Crystal & Space group & Theory & Result \\
\hline
HgI2 & Cmce & HSE06+D3 & cell volume V (12 atoms) 463.4 Å³ \\
HfRhGa4 & Cmcm & DFT-r2SCAN & conventional cell volume 395.3 Å³; number of atoms in the cell 24 \\
Ag2TiN2 & P-3m1 & SevenNet-0 (machine-learned potential) & volume of the unit cell (Z = 1) 64.39 Å³ \\
GeO2 & P6422 & PET-OMAD-S (machine-learned potential) & unit cell volume 147.8 Å³; number of atoms in the cell 9 \\
CaMgGa3 & I-4m2 & WC & unit cell volume 206.4 Å³; number of atoms in the cell 10 \\
Cu2MnGa & Fm-3m & DFT-r2SCAN & volume of the unit cell (Z = 4) 206.9 Å³ \\
Sn5S6 & C2/m & r²SCAN+rVV10 & volume of the conventional unit cell (22 atoms) 535.5 Å³ \\
ordered Si0.4Ge0.6 & R3m & DFT-HSE06 & volume of the conventional unit cell (hexagonal axes, 30 atoms) 650.8 Å³ \\